{"formula": "CoSeS", "sg": "P3m1", "case": "2D sheet, thickness of 2 layers", "xc": "r2SCAN+rVV10", "cleavage energy Ecl [J m-2]": 0.66}
{"formula": "SiTe", "sg": "Cmc21", "case": "2D sheet, thickness of 3 layers", "xc": "rVV10", "cleavage energy Ecl [J m-2]": 0.42}
{"formula": "Ti2TeSe6", "sg": "C2/m", "case": "2D sheet, thickness of 3 layers", "xc": "rVV10", "cleavage energy Ecl [J m-2]": 0.42}
{"formula": "At", "sg": "Cmce", "case": "2D sheet, thickness of 2 layers", "xc": "r2SCAN+D3(BJ)", "cleavage energy Ecl [J m-2]": 0.24}